Simulation summary

MnNbS4 [P2/m] was studied in LDA (remark: doubtful: it relaxed to a cell whose proportions differ from the given one's by over 8%), where its conventional cell volume (6 atoms) equals 102.0 Å³. InGaAl2O6 [R3m] was studied in PBEsol, where its conventional cell volume (hexagonal axes, 30 atoms) equals 310.4 Å³.